First-principles data

Task: estimate the r2SCAN+rVV10 result for gallium antimonate (GaSbO₄) [P-42₁m, #113].
Answer: unit cell volume (Z = 2) 128.3 Å³

Q: What does r2SCAN meta-GGA give for Zn₄CsAs₃ [P4/mmm, #123]?
A: The unit cell volume (Z = 1) is 186.3 Å³.

Q: What does r2SCAN meta-GGA give for WCs₃AsSe₃ [Pnma, #62]?
A: The unit cell volume is 1275 Å³, the number of atoms in the cell is 32 and the volume per atom is 39.84 Å³.

Q: What does r2SCAN meta-GGA give for Cd₄MgSe₅ [R3m, #160]?
A: The unit cell volume (hexagonal axes, 30 atoms) is 849.8 Å³.

Task: estimate the DFT (PBEsol) result for D022 TaAl3 [I4/mmm].
Answer: unit cell volume (8 atoms) 124.6 Å³

Task: estimate the PET-MAD-S 1.6 (machine-learned potential) result for RuVO₄ [Cmmm, #65].
Answer: unit cell volume (Z = 2) 120.1 Å³

Q: What does DFT-LDA give for NaRhF6 [R-3]?
A: The unit cell volume (hexagonal axes) is 274.8 Å³ and the number of atoms in the cell is 24.

Task: estimate the DFT (PBEsol) result for Ru₇Rh [Fm-3m, #225].
Answer: unit cell volume (32 atoms) 427.9 Å³ and volume per atom 13.37 Å³

Q: What does r2SCAN meta-GGA give for BiTa3Sb2O12 [C2/c]?
A: The unit cell volume is 993.6 Å³, the number of atoms in the cell is 72 and the volume per atom is 13.80 Å³.

Q: What does r2SCAN+rVV10 give for WOBrF [Immm, #71]?
A: The unit cell volume is 273.3 Å³ and the number of atoms in the cell is 16.

Q: What does DFT (PBEsol) give for sodium thallide (NaTl) [Fd-3m, #227]?
A: The unit cell volume is 423.8 Å³ and the number of atoms in the cell is 16.

Task: estimate the r2SCAN meta-GGA result for MoEuLi₃N₄ [I222, #23].
Answer: unit cell volume 215.3 Å³ and number of atoms in the cell 18

Q: What does DFT (PBEsol) give for OsSrNa₂O₆ [Fm-3m, #225]?
A: The unit cell volume is 604.8 Å³ and the number of atoms in the cell is 40.

Task: estimate the HSE06 hybrid DFT result for TiLi₂S₃ [R-3, #148].
Answer: unit cell volume (hexagonal axes, 36 atoms) 582.1 Å³

Task: estimate the vdW-DF2 result for Ba2MgSbO6 [Fm-3m].
Answer: unit cell volume (Z = 4) 591.3 Å³

Task: estimate the DFT (PBEsol) result for SnGeSc₄Se₈ [R3m, #160].
Answer: unit cell volume (hexagonal axes, 42 atoms) 1085 Å³

Task: estimate the rMS-RPBEl result for Sr2RuH6 [Fm-3m].
Answer: unit cell volume 453.8 Å³ and number of atoms in the cell 36

Task: estimate the HSE06 hybrid DFT result for B₅N₄As [I-4m2, #119].
Answer: unit cell volume (Z = 2) 142.2 Å³

Q: What does r2SCAN+rVV10 give for PdHBr [P3m1, #156]?
A: The unit cell volume (9 atoms) is 158.7 Å³ and the volume per atom is 17.63 Å³.

Q: What does DFT (PBEsol) give for Zn₂Sn₂Se₃Te [C2, #5]?
A: The unit cell volume is 411.9 Å³, the number of formula units Z is 2 and the volume per atom is 25.75 Å³.

Task: estimate the EAM (force field) result for Heusler AlCo₂Ta.
Answer: unit cell volume 219.5 Å³, number of atoms in the cell 16 and volume per atom 13.72 Å³

Task: estimate the DFT (PBEsol) result for Al₈Mn₄Lu [I4/mmm, #139].
Answer: unit cell volume (Z = 2) 368.1 Å³ and volume per atom 14.16 Å³

Q: What does r2SCAN+rVV10 give for LaCo2As3 [P-1]?
A: The unit cell volume is 1338 Å³ and the number of atoms in the cell is 72.

Task: estimate the r2SCAN meta-GGA result for IrRhNiCr [Pmm2, #25].
Answer: unit cell volume 51.60 Å³ and number of formula units Z 1